DFT results

r2SCAN+rVV10 gives Ba2ZnBiSb (barium zinc bismuth antimonide) (space group Cmc21) an elastic constant (C44) of 14.5 GPa, an elastic constant (C55) of 24.5 GPa and an elastic constant (C66) of 27.6 GPa. r2SCAN gives AgInSbS4 (space group Imma) an elastic constant (C11) of 94.8 GPa, an elastic constant (C12) of 41.8 GPa, an elastic constant (C13) of 59.8 GPa, an elastic constant (C22) of 98.4 GPa, an elastic constant (C23) of 60.7 GPa and an elastic constant (C33) of 86.6 GPa. r2SCAN predicts that Y2CTe (space group R-3m) has an elastic constant (C11) of 164 GPa, an elastic constant (C12) of 51.9 GPa, an elastic constant (C13) of 51.7 GPa, an elastic constant (C33) of 179 GPa, an elastic constant (C44) of 65.0 GPa and an elastic constant (C14) of 10.1 GPa. r2SCAN predicts that SrCu2Si (space group Pmmn) has an elastic constant (C44) of 28.6 GPa, an elastic constant (C55) of 25.7 GPa and an elastic constant (C66) of 43.0 GPa.